Computed values

the study of adsorption in HSE06 (starting from r²SCAN+rVV10's structures) predicts that the (001) face of ThNBr (P4/nmm) has a ΔE_H* (HSE06) of 2.22 eV.
the study of adsorption in HSE06 (starting from r²SCAN's structures) gives the (110) face of Ga2SiS (I-42d) a ΔE_H* (HSE06) of -0.20 eV.